Computed values

* hexagonal La$_{2}$Pd$_{2}$AsP [#187]: r2SCAN cell volume V (6 atoms) 130.8 Å³, volume per atom 21.80 Å³
* PuAl3 [Pm-3m]: LDA unit cell volume (4 atoms) 72.47 Å³
* hexagonal Zn$_{3}$S$_{2}$Te [#186]: HSE06 unit cell volume 273.8 Å³, number of formula units Z 2
* cubic Zn$_{2}$CrO$_{4}$ [#227]: r2SCAN+U volume of the conventional unit cell (56 atoms) 581.3 Å³
* Ti5Sn2Si [I4/mcm]: r2SCAN volume of the conventional unit cell (32 atoms) 558.4 Å³
* orthorhombic LiSr$_{2}$AlGe$_{2}$ [#59]: r2SCAN volume of the conventional unit cell (12 atoms) 303.2 Å³
* monoclinic CsRbPtGe [#11]: r2SCAN+rVV10 unit cell volume (8 atoms) 293.0 Å³, volume per atom 36.63 Å³
* TaNb5N3 [Cm]: r2SCAN unit cell volume (18 atoms) 241.9 Å³
* trigonal SrCaCdN$_{2}$ [#156]: r2SCAN unit cell volume (Z = 1) 86.70 Å³
* tetragonal Zr$_{2}$CoNiSb$_{2}$ [#122]: r2SCAN unit cell volume 451.7 Å³, number of formula units Z 4
* orthorhombic Sr$_{3}$MnN$_{3}$ [#63]: r2SCAN cell volume V (28 atoms) 501.2 Å³
* orthorhombic IrRu [#59]: r2SCAN+rVV10 volume of the conventional unit cell (Z = 2) 54.97 Å³, volume per atom 13.74 Å³
* HfSn3SSe7 [P3m1]: HSE06+D3(BJ) volume of the conventional unit cell 288.7 Å³, number of atoms in the cell 12, volume per atom 24.06 Å³
* monoclinic H$_{2}$CdTiO$_{4}$ [#6]: MACE-MPA-0 (machine-learned potential) conventional cell volume (Z = 1) 79.93 Å³
* hexagonal CsBeP [#187]: PBEsol cell volume 70.01 Å³, number of formula units Z 1
* rhombohedral Nb$_{5}$W$_{2}$ [#166]: HSE06 unit cell volume (hexagonal axes, Z = 3) 360.4 Å³
* orthorhombic GdIn$_{3}$O$_{6}$ [#29]: r2SCAN unit cell volume 522.8 Å³, number of atoms in the cell 40, volume per atom 13.07 Å³
* tetragonal ScBi$_{7}$O$_{4}$S$_{8}$ [#107]: r2SCAN+D3(BJ) unit cell volume (40 atoms) 850.7 Å³
* tetragonal Ta$_{2}$W$_{2}$As [#129]: r2SCAN unit cell volume (Z = 2) 169.3 Å³
* B2 Co1 Cu1 O5 [P4_2/mcm]: r2SCAN+U cell volume V (Z = 2) 228.1 Å³, volume per atom 12.67 Å³
* orthorhombic Mg$_{5}$B$_{2}$ [#65]: r2SCAN cell volume V 233.9 Å³, number of formula units Z 2
* D022 NbAl3 [I4/mmm]: PET-OMAD-S (machine-learned potential) cell volume 125.2 Å³, number of formula units Z 2, volume per atom 15.66 Å³
* orthorhombic Y$_{2}$CuSe [#63]: r2SCAN volume of the conventional unit cell 368.3 Å³, number of atoms in the cell 16
* tetragonal MgTa$_{2}$Zr [#99]: PBEsol volume of the conventional unit cell 77.57 Å³, number of atoms in the cell 4
* Al2 Lu1 O6 Y1 [Imm2]: r2SCAN cell volume 200.4 Å³, number of atoms in the cell 20
* tetrarooseveltite (BiAsO$_{4}$): PBEsol unit cell volume (Z = 4) 303.7 Å³
* rhombohedral Sn$_{2}$SSe [#166]: PBEsol unit cell volume (hexagonal axes) 299.6 Å³, number of atoms in the cell 12
* tetragonal CaLa$_{2}$Se$_{4}$ [#122]: r2SCAN+rVV10 volume of the unit cell (Z = 4) 731.9 Å³, volume per atom 26.14 Å³
* K2Li2TiTe4 [C222]: PET-OMat-S+D3(BJ) (machine-learned potential) cell volume V (Z = 2) 551.5 Å³
* TlBa2CuHgO5 [I4mm]: r2SCAN cell volume 352.6 Å³, number of formula units Z 2, volume per atom 17.63 Å³
* delafossite CuGaO2 [R-3m]: PBEsol unit cell volume (hexagonal axes) 131.3 Å³, number of atoms in the cell 12
* La2Ni3Ga [P-6m2]: LDA cell volume V 113.4 Å³, number of formula units Z 1, volume per atom 18.91 Å³